| Compound | Symmetry | Case | experiment | Method | Remark | Result |
|---|---|---|---|---|---|---|
| Pb2Sb2S5 | Pnma | - | Pb2Sb2S5 (monoclinic): density = 5.692 g/cm³ (calculated from lattice parameters, X-ray) | r2SCAN+rVV10 | - | shear modulus G 15.9 GPa; Young's modulus E 41.4 GPa; Poisson's ratio (μ) 0.31; theoretical density 6.02 g cm⁻³; modulus of hydrostatic compression 33.6 GPa; elastic anisotropy index Aᵁ 0.53 |
| hexagonal Sn3Zr5 | P63/mcm, No. 193 | - | - | r2SCAN meta-GGA | - | largest phonon frequency in the Brillouin zone 272 cm^-1; arithmetic mean of the phonon frequencies 149 cm^-1; T_D derived from the average phonon frequency 287 K; maximum phonon gap width Δω_max 0 cm^-1; zero-point vibrational energy (ZPVE) 27.8 meV atom⁻¹; constant-volume specific heat capacity at 298 K 0.234 J/(g K) |
| rock-salt LiH | - | - | zone-centre LO phonon = 1129 cm⁻¹ (6Li isotope, infrared reflectivity) | RPBE | - | maximum phonon frequency at Γ with the non-analytical term correction 1066 cm^-1; LO(Γ) frequency 1066 cm^-1 |
| beta-V2O5 | P21/m | Mo on V's site, site 2e at 0.74 0.25 0.22 | - | r2SCAN+rVV10 with HSE06 band edges | further charges may be stable | unpaired-spin count for q = +1 0.00; unpaired-spin count for q = 0 1 |
| monoclinic HgAg2SiSSe3 | Cm, No. 8 | - | - | HSE06 hybrid DFT | - | min. optical phonon freq. at Γ (imag. as negative) 23.86 cm^-1 |
| monoclinic Ga2Zn5Ba5 | C2/m, No. 12 | - | - | r2SCAN meta-GGA | - | formation energy -0.2 eV per atom |
| orthorhombic InAuAg2Ba | Imm2, No. 44 | - | - | r2SCAN meta-GGA | - | size of the In NMR quadrupolar coupling C_Q 167 MHz; highest NQR transition frequency for In 27.8 MHz |
| tetragonal AlZn2Ca5 | I4/mcm, No. 140 | - | - | r2SCAN meta-GGA | - | relative change in magnetic moment per unit volumetric strain, (dM/M)/(dV/V) -0.88; modulus of hydrostatic compression 30.7 GPa |
| rhombohedral WMo2Hf3N6 | R32, No. 155 | - | - | r2SCAN meta-GGA | doubtful: the cell and its end members may not have kept one structure | ΔH_mix relative to HfWN2 (P-6m2) and HfMoN2 (P-6m2) -7.996 meV atom⁻¹ |
| tetragonal AuLiZr2 | P4/mmm, No. 123 | - | - | DFT-LDA | - | calculated VBM–CBM gap 0.0 eV |
| trigonal PuTlRbF6 | P-31c, No. 163 | - | - | r2SCAN+U | - | depth of the opposite-spin VBM below the overall VBM 0.76 eV; CBM offset between the two spin channels 1.01 eV |
| monoclinic Am5CeN6 | C2/m, No. 12 | - | - | r2SCAN meta-GGA | - | N(E_F) 0.70 per eV per atom |